Within DFT-r2SCAN, tetragonal Zr2CrPd [P4/mmm] is found to have a ρ × λ (worst axis) of 11.2 ×10⁻¹⁶ Ω m² and a charge-current spin polarization P_j of 11 %.
tetragonal Zr2Ir3PtSi4 [P-4m2] was studied in DFT-r2SCAN, where its bare conduction-electron plasma energy E_p equals 3.86 eV, its minimum unscreened plasma energy over polarizations equals 3.22 eV, its lowest plasmon energy equals 21.64 eV, its solar absorptance of an opaque sample equals 47 %, its daylight transmission at 10 nm thickness equals 26 % and its width of the hyperbolic frequency range equals 0.00 eV.